Simulation summary

Task: estimate the r2SCAN+rVV10 result for tetragonal La3Co2O7 (space group I4/mmm, tetragonal) (remark: doubtful).
Answer: unit cell volume 289.1 Å³ and number of formula units Z 2

Q: What does LDA+U give for tetragonal Mg2HgZn2Se5 (space group I-4m2, tetragonal)?
A: The unit cell volume is 483.2 Å³, the number of formula units Z is 2 and the volume per atom is 24.16 Å³.

Task: estimate the r2SCAN meta-GGA result for Y2PdGe3 (space group Fmmm).
Answer: unit cell volume 990.7 Å³ and number of atoms in the cell 48

Task: estimate the r2SCAN meta-GGA result for tetragonal Hf2Ag3Au (space group P4mm, tetragonal).
Answer: unit cell volume 110.3 Å³ and number of formula units Z 1

Task: estimate the PET-OMat-S (machine-learned potential) result for tetragonal Y3Ru2In (space group P4/mmm, tetragonal).
Answer: unit cell volume 133.1 Å³, number of formula units Z 1 and volume per atom 22.18 Å³

Task: estimate the MACE-MPA-0 (machine-learned potential) result for monoclinic Ni2Au (space group C2/m, monoclinic).
Answer: unit cell volume (12 atoms) 161.6 Å³

Q: What does GFN1-xTB (tight binding) give for tetragonal Si2C3 (space group I-4m2, tetragonal)?
A: The unit cell volume (20 atoms) is 200.4 Å³ and the volume per atom is 10.02 Å³.

Q: What does r2SCAN+rVV10 give for cubic CsYbBr3 (space group Pm-3m, cubic)?
A: The unit cell volume (5 atoms) is 180.5 Å³ and the volume per atom is 36.10 Å³.

Q: What does r2SCAN meta-GGA give for monoclinic Ge3Sb2S3Te3 (space group Cm, monoclinic)?
A: The unit cell volume (Z = 2) is 625.9 Å³.

Q: What does r2SCAN meta-GGA give for tetragonal Sc4In2C (space group I4/mmm, tetragonal)?
A: The unit cell volume (Z = 2) is 300.7 Å³.

Q: What does DFT-LDA give for hexagonal ZrN (zirconium nitride) (space group P-62m, hexagonal)?
A: The unit cell volume (6 atoms) is 76.05 Å³.

Task: estimate the DFT (PBEsol) result for tetragonal V3Fe4 (space group I4/mmm, tetragonal) (remark: doubtful).
Answer: unit cell volume 162.0 Å³ and number of formula units Z 2

Q: What does optB88-vdW give for tetragonal GaSbSe4 (space group P-42c, tetragonal)?
A: The unit cell volume (Z = 2) is 396.8 Å³.

Task: estimate the SevenNet-0 (machine-learned potential) result for tetragonal Ca2MnVO6 (space group P4/mmm, tetragonal).
Answer: unit cell volume (Z = 1) 113.5 Å³

Q: What does r2SCAN+rVV10 give for tetragonal KAg2SbS4 (space group I-42m, tetragonal)?
A: The unit cell volume is 393.4 Å³ and the number of formula units Z is 2.

Task: estimate the DFT (PBEsol) result for monoclinic GdNbO4 (gadolinium niobate) (space group P2/c, monoclinic).
Answer: unit cell volume 148.4 Å³ and number of formula units Z 2

Q: What does rev-vdW-DF2 give for rutile-type nickel fluoride?
A: The unit cell volume is 67.26 Å³ and the number of atoms in the cell is 6.

Task: estimate the r2SCAN+SOC result for Zr4AgGa (space group I422).
Answer: unit cell volume (Z = 2) 249.2 Å³

Task: estimate the r2SCAN meta-GGA result for Ba2Sr(PO4)2 (space group R-3m).
Answer: unit cell volume (hexagonal axes, 39 atoms) 553.4 Å³

Q: What does r2SCAN meta-GGA give for Pd8Au (space group I4/mmm)?
A: The unit cell volume (Z = 2) is 273.8 Å³.

Q: What does MACE-MPA-0 (machine-learned potential) give for monoclinic Pb2BiNbO6 (space group C2/m, monoclinic)?
A: The unit cell volume is 311.1 Å³ and the number of formula units Z is 2.

Task: estimate the r2SCAN meta-GGA result for CaAuSi (space group P-6m2).
Answer: unit cell volume (Z = 1) 63.87 Å³ and volume per atom 21.29 Å³

Q: What does r2SCAN meta-GGA give for Gd2CO (space group R-3m)?
A: The unit cell volume (hexagonal axes) is 192.0 Å³ and the number of formula units Z is 3.

Q: What does r2SCAN meta-GGA give for orthorhombic SnSb2Se2Te2 (space group Imm2, orthorhombic)?
A: The unit cell volume (Z = 2) is 440.4 Å³.